{"compound": "Ag3Pd3Te8 (silver palladium telluride)", "space_group": "R-3m", "method": "r2SCAN+rVV10", "mean Bader charge (Ag) [e]": 0.09, "mean Bader charge (Pd) [e]": -0.10, "mean Bader charge (Te) [e]": 0.01}
{"compound": "V5Ru6Zn", "space_group": "Cmmm", "method": "DFT-r2SCAN", "mean Bader charge (V) [e]": 1.14, "mean Bader charge (Ru) [e]": -0.99, "mean Bader charge (Zn) [e]": 0.23}
{"compound": "Sr6P3S", "space_group": "P2_1/c", "method": "r2SCAN+rVV10", "mean Bader charge (Sr) [e]": 1.36, "mean Bader charge (P) [e]": -2.17, "mean Bader charge (S) [e]": -1.65}